First-principles data

Rb2NaTlBr4 in No. 10
functional: r²SCAN+rVV10
E_f: -1.6 eV atom⁻¹

alpha-trimagnesium dibismuthide
functional: optB88-vdW
E_f: -0.3 eV atom⁻¹
observed: formation enthalpy -36.5 kcal/mol

YMg2GeN in No. 123
functional: r2SCAN
E_f: -0.9 eV atom⁻¹

PdAuAg2Sn6 in No. 3
functional: SCAN+rVV10
remark: doubtful: it includes the strain energy of another functional's geometry
E_f: 0.0 eV atom⁻¹

YScN2 in No. 65
functional: MS0
remark: doubtful: it includes the strain energy of another functional's geometry
E_f: -1.9 eV atom⁻¹

Zr3Pd2PtAl3 in No. 189
functional: r2SCAN
E_f: -0.9 eV atom⁻¹

HfTi2S2Se4 in P3m1
functional: rev-vdW-DF2
E_f: -1.3 eV atom⁻¹

MgH2CdO2Cl2 in No. 156
functional: mBEEF
E_f: -1.6 eV atom⁻¹

Co6PtNi5 in No. 71
functional: r2SCAN
E_f: 0.0 eV atom⁻¹

chalcopyrite zinc tin nitride in No. 122
functional: r2SCAN
E_f: -0.1 eV atom⁻¹

cubic ZrO2 in Fm-3m
functional: HSE06+D3
E_f: -3.6 eV atom⁻¹
observed: ZrO2 (phase not stated): formation enthalpy -1100 kJ/mol (298 K)

V3Cr3Sn2 in No. 148, 2/2 superlattice
functional: SevenNet-0 (machine-learned potential)
E_f: 0.0 eV atom⁻¹